First-principles data

Crystal; Space group; Case; Functional; Remark; Result; expt.
monoclinic ZnRbBrCl2; P2_1/m; -; r2SCAN+rVV10; -; "ΔE_hull 32 meV/atom; cohesive energy per atom 2.99 eV atom⁻¹; crystal density 3.28 g cm⁻³"; -
tetragonal FeMn2Hf3; P4/mmm; -; r²SCAN; -; "average Bader charge of Hf 1.02 e; average Bader charge of Mn -0.89 e; average Bader charge of Fe -1.29 e"; -
monoclinic Ag3Pt; C2/m; -; r²SCAN; -; "absorption cross section per unit volume of a small sphere in water from 400 to 700 nm 22 μm²/μm³; absorption cross section per unit volume of a small sphere in water from 700 to 1350 nm 5.5 μm²/μm³"; -
Na(111) on a Cu3Al(100) substrate; -; -; r2SCAN+rVV10; -; "separation work 1.24 J/m2; shortest interfacial contact distance 2.64 angstrom; contact potential difference V_CPD -2.28 eV"; -
orthorhombic OsRb2I2Br4; Fmmm; -; r2SCAN+rVV10 shifted to the HSE06 gap; -; "static refractive index n(0) 2.16; optical permittivity ε_opt 4.66; real part of the complex refractive index at 589 nm 2.62; zero-frequency electronic birefringence Δn(0) 0.198; optical anisotropy Δn (589 nm) 0.715; energy at which direct absorption first reaches 1 per micrometre 2.23 eV"; -
trigonal V2Ga4O9; P-3c1; -; HSE06; -; "optical permittivity ε_opt 4.30; refractive index 2.07; optical birefringence 0.071; normal-incidence reflectance below the band gap 0.122; electronic polarisability 18.5 Å³ per formula unit"; -
Fe5Si; P-62m; +0.5% biaxial strain in the (0001) plane; PBEsol+DMFT; -; "largest local d moment surviving at long times in the paramagnet 0.784 Bohr magnetons; largest instantaneous d-shell moment m_inst 1.925 Bohr magnetons; mass enhancement factor 2.046"; -
hexagonal Pd3Ni3Ge2Si; P-62m; -; r²SCAN; -; bulk modulus B 186 GPa; -
tetragonal NiMgCaGe2; I-4m2; -; r²SCAN; -; ⟨ε2^inter⟩ (800–2500 nm) 21; -
La2NF; R-3m; -; r²SCAN; -; "Vzz(La) 2.28 ×10²¹ V/m²; quadrupole asymmetry parameter for lanthanum 0.00; La quadrupolar coupling constant CQ (absolute value) 11.4 MHz; highest nuclear quadrupole resonance frequency of lanthanum 2.43 MHz; Vzz(N) 0.37 ×10²¹ V/m²; quadrupole asymmetry parameter for nitrogen 0.00"; -
orthorhombic RhNi5Co6; Cmmm; -; r2SCAN+SOC; -; spin magnetization 1.42 T; -
orthorhombic NiMg14CuO16; Pmmm; -; r2SCAN+U; -; computed Eg 1.43 eV; -
orthorhombic Ba5Si2N6; P2_12_12_1; V_Ba defect, 4a site at (0.17, 0.74, 0.23); r2SCAN with HSE06 band edges; -; "unpaired-spin count for q = -1 1; unpaired-spin count for q = -2 0.00"; -
tetragonal Zn4Pr5Ca3; P4/mmm; -; r²SCAN; 4f moments left out; "maximum local moment m_max 0.25 Bohr magnetons; magnetization 0.00 T; absolute value of the spin polarization at EF 0.00 %; energy of the lowest non-ferromagnetic order relative to the ferromagnetic state -17 meV per magnetic atom"; -
trigonal Bi2Mg2Ca; P-3m1; V_Bi defect, growth conditions most conducive to defect formation; r2SCAN+rVV10 with HSE06 band edges; -; formation energy (EF = Eg/2) 1.90 eV; -
double perovskite IrZnLa2O6; -; -; r²SCAN; -; "percent expansion of the a axis for 1% volume expansion 0.21; percentage b-axis strain at 1% volumetric strain 0.51; percentage lattice strain Δc/c at 1% volume dilatation 0.26"; -
RbLiCaSe2; I-4m2; -; LDA; -; harmonic mean of the directional hole effective masses 1.735 m_0; -
rhombohedral CsAsCl6; R-3m; -; PET-MAD-S 1.6 (machine-learned potential); -; "C44 1.57 GPa; ν (Hill average) 0.275"; -
AlAs(111)A/GaAs(111)B interface, coincidence cell 3; -; -; r2SCAN+rVV10; not checked against measurements; "VBO (AlAs − GaAs) -0.58 eV; CBO (AlAs − GaAs) 0.17 eV"; the interface of GaAs with AlAs: valence band offset 0.5 eV (in size), conduction band offset 0.29 eV (AlAs's edge is the higher, 300 K)
monoclinic Cu3Ag4; C2/m; (001) slab, 22.6 Å thick film; HISS; -; computed Eg 0.00 eV; -
rhombohedral NiCoFe2; R3m; -; HSE06; -; net magnetic moment μ 2.16 μ_B/atom; -
tetragonal Bi2Sr3BaO; I4mm; 600 K; r2SCAN+rVV10; -; "κL along a in a single 100 nm grain 1.3 W m-1 K-1; grain-interior phonon thermal conductivity parallel to b at 100 nm grain size 1.3 W m-1 K-1; intragrain lattice thermal conductivity along c for a grain size of 100 nm 0.42 W m-1 K-1"; -
1T-zirconium disulfide; -; hole-type charge carriers; HSE06+SOC; -; "maximum PF/τ at 300 K 11 ×10¹⁰ W/(m K² s); maximum PF/τ at 600 K 25 ×10¹⁰ W/(m K² s); maximum PF/τ at 900 K 52 ×10¹⁰ W/(m K² s)"; -
hexagonal InCu2Th; P6_3/mmc; -; r²SCAN; -; "CIE 1976 lightness 80; colour parameter a* 6; b* coordinate in CIELAB colour space 5; chroma C* 7"; -